Computed values

According to r2SCAN, monoclinic Li₄InTcO₆ [C2] has an electron density of states mass of 5.4 m_e, an effective density of conduction states at 300 K of 3.1e+20 per cm³, a distance to the next conduction band of its spin of 3.50 eV, a distance to the conduction bottom of the other spin of 0.88 eV, a hole mass of 4.1 m_e and a hole density of states mass of 5.6 m_e.

At the r2SCAN+U level, Ba4YMo3O12 [Immm] shows an electron density of states mass of 7.3 m_e, an effective density of conduction states at 300 K of 5e+20 per cm³, a distance to the next conduction band of its spin of 0.07 eV, a hole mass of 3.5 m_e, a hole density of states mass of 3.4 m_e and an effective density of valence states at 300 K of 1.6e+20 per cm³.